Calculated properties

r²SCAN+rVV10 run on UHf3Se8 (C2/m) finished: cell volume (24 atoms) = 649.7 Å³
DFT (PBEsol) run on zinc-blende CdSe finished: volume of the conventional unit cell = 224.0 Å³, number of atoms in the cell = 8
r2SCAN meta-GGA run on Ca2LaPO6 (P21/c) finished: cell volume V (Z = 2) = 244.7 Å³, volume per atom = 12.23 Å³
MACE-MPA-0 (machine-learned potential) run on Bi₂GeO₅ (Cmc2₁) finished: volume of the unit cell (Z = 4) = 487.7 Å³
r2SCAN meta-GGA run on TaCrB (Pnma) finished: unit-cell volume (12 atoms) = 136.0 Å³
DFT (PBE) run on B2 MgAg (Pm3̄m) finished: unit cell volume (Z = 1) = 37.09 Å³
PET-OMat-S (machine-learned potential) run on antiperovskite Mn₄N finished: cell volume (5 atoms) = 52.60 Å³
r2SCAN meta-GGA run on SrMg₄S₅ (C2/m) finished: volume of the conventional unit cell = 392.2 Å³, number of atoms in the cell = 20
mBEEF run on InLaPt₂Al₂ (P3̄m1) finished: unit cell volume (6 atoms) = 118.9 Å³
r2SCAN meta-GGA run on CdTiO3 (Pna21) finished: conventional cell volume (Z = 4) = 220.8 Å³, volume per atom = 11.04 Å³
r2SCAN meta-GGA run on MnCu₄Zn₅ (P4/mmm) finished: unit cell volume = 128.3 Å³, number of formula units Z = 1, volume per atom = 12.83 Å³
r²SCAN+U run on Cu₃FeGaRh₃O₉ (P3m1) finished: unit cell volume = 194.1 Å³, number of formula units Z = 1
PBEsol+D3(BJ) run on Cs₃RbBr₂I₂ (R3̄m) finished: volume of the conventional unit cell (hexagonal axes) = 1109 Å³, number of atoms in the cell = 24
DFT (PBEsol) run on NaZn₂GaO₄ (I4̄2m) finished: cell volume V = 196.0 Å³, number of atoms in the cell = 16, volume per atom = 12.25 Å³
SevenNet-l3i5 (machine-learned potential) run on B2 MgLa (Pm3̄m) finished: unit cell volume = 62.34 Å³, number of atoms in the cell = 2, volume per atom = 31.17 Å³
r2SCAN meta-GGA run on ScRe₃Fe₈Be₄ (Pm3̄m) finished: volume of the unit cell (16 atoms) = 191.7 Å³